Ba4AlNbO8 (P21/c); r²SCAN; ΔHf -3.15 eV atom⁻¹
Ta3NbAsN3 (Cm); PET-OMAD-S (machine-learned potential); incompressibility 267 GPa
Sr2CaMoO6 (P2_1/c), H(i); r²SCAN with HSE06 band edges (remark: further charges may be stable); number of unpaired spins in charge state +1 0.00; number of unpaired spins in charge state 0 1
Hg(BF4)Cl (C2/m); HSE; calculated band-gap energy 3.96 eV
Ba3Rh2Zn4 (C2/m); r²SCAN; electric field gradient Vzz at Rh 3.93 ×10²¹ V/m²; EFG asymmetry (Rh) 0.51
Nb2RhPt (I4/mmm); r²SCAN; N(EF) 0.72 per eV per atom
Ba3Ru2O9 (R-3c), at 300 K; r²SCAN; Λ_median of heat-carrying phonons 20 nm; median group velocity vg of the heat carriers 2.2 km/s; median τph (heat carriers) 7.9 ps
BaCa2Zn (P4/mmm); r²SCAN; electric field gradient Vzz at Ba -13.4 ×10²¹ V/m²; EFG asymmetry (Ba) 0.00; Ba NQCC (absolute value) 76.4 MHz; highest ν_NQR(Ba) 38.2 MHz
Y4ZnSe3 (Pm-3m); r²SCAN; electric field gradient Vzz at Zn 0.00 ×10²¹ V/m²; electric field gradient Vzz at Se 4.37 ×10²¹ V/m²; EFG asymmetry (Se) 0.00
Y2FeCrO6 (P2_1/c); r²SCAN+U; E_above_hull 6 meV atom⁻¹; D_calc 5.70 g/cm3
TiMoSi2 (Cm); r²SCAN; ΔHf -0.58 eV atom⁻¹
Mg2Hg4S4TeSe (Cm); r²SCAN; average electron effective mass 0.09 m0
PbCl2-type BaBrCl (Pnma); r²SCAN+rVV10; E_above_hull 0.0 meV atom⁻¹; cohesion energy 4.50 eV atom⁻¹; D_calc 4.54 g/cm3; vs experiment: BaBrCl (Pnma): density = 4.5 g/cm³ (Eu-doped)
CaTe2O5 (C2/c); HSE; calculated band-gap energy 3.93 eV
SrIn2S4 (I422); rev-vdW-DF2; calculated band-gap energy 2.00 eV
Y2SbO2 (I4/mmm); SevenNet-l3i5 (machine-learned potential); single-crystal elastic constant C44 12.76 GPa; ν_VRH 0.353; polycrystalline P-wave velocity 4.449 km/s; transverse wave speed cT in a polycrystalline solid 2.122 km/s; elastic-constant Debye temperature TD 261.2 K
cubic LiF (100)/tetragonal KAgO (110) interface; r²SCAN+rVV10; interfacial work of separation 0.362 J/m^2; shortest interfacial contact distance 2.04 angstrom; interface dipole Δ 0.668 eV
Sr3In2P4 (Pnnm), for T = 300 K; r²SCAN+rVV10; lattice thermal conductivity κL in the a direction 2.1 W/m-K; b-axis lattice thermal conductivity 2.2 W/m-K; c-axis lattice thermal conductivity 4.8 W/m-K
CaAg2GeS4 (I222); HSE; calculated band-gap energy 1.24 eV
Ca3Mg2In9 (Immm); r²SCAN; electric field gradient Vzz at Mg 0.28 ×10²¹ V/m²; EFG asymmetry (Mg) 0.34; Mg NQCC (absolute value) 1.33 MHz; highest ν_NQR(Mg) 0.391 MHz
Pt2Ga3 (P-3m1); r²SCAN; root-mean-square displacement of Pt along one axis at 298 K 0.085 angstrom; root-mean-square displacement of Ga along one axis at 298 K 0.092 angstrom
Zr2CoCuGe2 (P3m1); r²SCAN; N(EF) 0.11 per eV per atom
ClO2 (Pbca); r²SCAN+rVV10; average electron effective mass 6.80 m0
amorphous Ag24Si10Sb13Se53 (at.%); r²SCAN+rVV10 (remark: a learned potential made the glass); harmonic specific heat at 100 K 0.210 J/g·K; harmonic specific heat at 150 K 0.242 J/g·K; harmonic specific heat at 200 K 0.259 J/g·K; harmonic specific heat at 250 K 0.268 J/g·K; harmonic specific heat at 300 K 0.274 J/g·K; harmonic specific heat at 400 K 0.280 J/g·K